Simulation summary

Compound, Space group, Theory, Result
TmPdH3, No. 221, r²SCAN, density 9.48 g/cm³; states at Fermi level 0.161 per eV per atom
LuRuSi, No. 62, r²SCAN, density 9.90 g/cm³; energy above competing phases -34 meV/atom; cohesive energy 6.00 eV/atom; states at Fermi level 0.72 per eV per atom
TlCu2InSe4, I-42m, r²SCAN, density 6.29 g/cm³; energy above competing phases 15 meV/atom; cohesive energy 3.22 eV/atom; states at Fermi level 0.03 per eV per atom
Nb3Re2RuGe3, No. 46, r²SCAN, density 11.41 g/cm³; cohesive energy 6.18 eV/atom; states at Fermi level 0.61 per eV per atom